Simulation summary

Formula & Symmetry & Functional & Ratio of the lowest phonon gap's upper edge to its lower (1 if there is no gap) by r2SCAN & Zero-point energy by r2SCAN [meV per atom] & Vibrational entropy at 298 K by r2SCAN [J/(mol K)] \\
\hline
Ca$_3$MnN$_3$ & P6$_3$/m & r2SCAN, harmonic & 1.04 & 58.6 & 147.7 \\